Simulation summary

| formula | symmetry | theory | result | experiment |
|---|---|---|---|---|
| NaVH3BP2O10 | C2/c | r2SCAN+U | shear modulus 42.2 GPa; Young's modulus 104 GPa; Poisson ratio 0.23; density 2.92 g/cm³; hydrostatic bulk modulus 60.2 GPa; universal anisotropy index 0.94 | - |
| Cs2AgHgCl6 | I4/mmm | r2SCAN+rVV10 | shear modulus 12.5 GPa; Young's modulus 31.5 GPa; Poisson ratio 0.26; density 4.51 g/cm³; hydrostatic bulk modulus 21.9 GPa; universal anisotropy index 0.48 | - |
| Pd5Pt6Ag | Immm | DFT-r2SCAN | shear modulus 56.3 GPa; Young's modulus 155 GPa; Poisson ratio 0.38; density 16.4 g/cm³; hydrostatic bulk modulus 213 GPa; universal anisotropy index 1.2 | - |
| Sc3CoPt2 | Cmmm | DFT-r2SCAN | shear modulus 57.2 GPa; Young's modulus 150 GPa; Poisson ratio 0.31; density 9.45 g/cm³; hydrostatic bulk modulus 134 GPa; universal anisotropy index 0.09 | - |
| Fe2Pd9Au | P4/mmm | DFT-r2SCAN | shear modulus 60.7 GPa; Young's modulus 164 GPa; Poisson ratio 0.35; density 11.9 g/cm³; hydrostatic bulk modulus 182 GPa; universal anisotropy index 0.82 | - |
| HfZrGe4 | Amm2 | DFT-r2SCAN | shear modulus 77.6 GPa; Young's modulus 191 GPa; Poisson ratio 0.23; density 8.60 g/cm³; hydrostatic bulk modulus 118 GPa; universal anisotropy index 0.21 | - |
| Ti4Zn2CN | P-3m1 | DFT-r2SCAN | shear modulus 89.1 GPa; Young's modulus 221 GPa; Poisson ratio 0.24; density 5.41 g/cm³; hydrostatic bulk modulus 142 GPa; universal anisotropy index 0.41 | - |
| CsSrMnCrN4 | P21 | DFT-r2SCAN | shear modulus 28 GPa; Young's modulus 74 GPa | - |
| La2Pt4AgSi3 | P-4m2 | DFT-r2SCAN | shear modulus 31.7 GPa; Young's modulus 88.6 GPa; Poisson ratio 0.40; density 10.9 g/cm³; hydrostatic bulk modulus 144 GPa; universal anisotropy index 1.7 | - |
| YRh2Si | Cmcm | DFT-r2SCAN | shear modulus 53.3 GPa; Young's modulus 144 GPa; Poisson ratio 0.35; density 7.64 g/cm³; hydrostatic bulk modulus 156 GPa; universal anisotropy index 0.44 | - |
| Ti3Co2Pt | P4/mmm | DFT-r2SCAN | shear modulus 65.6 GPa; Young's modulus 175 GPa; Poisson ratio 0.33; density 8.89 g/cm³; hydrostatic bulk modulus 174 GPa; universal anisotropy index 0.32 | - |
| ZnNiF5 | P21/c | r2SCAN+U | shear modulus 38.9 GPa; Young's modulus 98.5 GPa; Poisson ratio 0.27; density 4.58 g/cm³; hydrostatic bulk modulus 65.6 GPa; universal anisotropy index 1.3 | - |
| FeSi-type TcSi | - | DFT-r2SCAN | shear modulus 108 GPa; Young's modulus 282 GPa; Poisson ratio 0.31; density 7.84 g/cm³; hydrostatic bulk modulus 242 GPa; universal anisotropy index 0.62 | density = 7.848 g/cm³ (X-ray) |
| Y4ZnTe3 | Cmcm | r2SCAN+rVV10 | shear modulus 34 GPa; Young's modulus 87 GPa | - |
| Li2PdH2 | I4/mmm | r2SCAN+rVV10 | shear modulus 34 GPa; Young's modulus 84 GPa | - |
| Ca4In3Si | Pmm2 | DFT-r2SCAN | shear modulus 21.5 GPa; Young's modulus 54.4 GPa; Poisson ratio 0.27; density 3.80 g/cm³; hydrostatic bulk modulus 38.2 GPa; universal anisotropy index 1.8 | - |
| aluminium arsenide (AlAs) | - | r2SCAN+D4 | shear modulus 45 GPa; Young's modulus 114 GPa | shear modulus = 44 GPa, Young's modulus = 116 GPa |
| CaRhBi2 | P4/nmm | r2SCAN+rVV10 | shear modulus 26.5 GPa; Young's modulus 68.3 GPa; Poisson ratio 0.29; density 9.20 g/cm³; hydrostatic bulk modulus 52.2 GPa; universal anisotropy index 0.17 | - |
| TiGeSi | Fdd2 | DFT-r2SCAN | shear modulus 106 GPa; Young's modulus 253 GPa | - |
| KBiP2Se6 | P21 | r2SCAN+rVV10 | shear modulus 11.3 GPa; Young's modulus 28.9 GPa; Poisson ratio 0.27; density 4.82 g/cm³; hydrostatic bulk modulus 21.2 GPa; universal anisotropy index 0.58 | - |
| paradamite (Zn2(AsO4)(OH)) | - | DFT-r2SCAN | shear modulus 31.8 GPa; Young's modulus 82.5 GPa; Poisson ratio 0.30; density 4.59 g/cm³; hydrostatic bulk modulus 60.3 GPa; universal anisotropy index 1.1 | density = 4.55 g/cm³ (paradamite) |
| Cd4ZnO5 | I4 | DFT-r2SCAN | shear modulus 52.2 GPa; Young's modulus 140 GPa; Poisson ratio 0.34; density 7.96 g/cm³; hydrostatic bulk modulus 144 GPa; universal anisotropy index 0.16 | - |
| Ga4Al2O9 | C2/m | DFT-r2SCAN | shear modulus 90 GPa; Young's modulus 233 GPa | - |
| SrV8O18 | P2/c | r2SCAN+U | shear modulus 37 GPa; Young's modulus 91 GPa | - |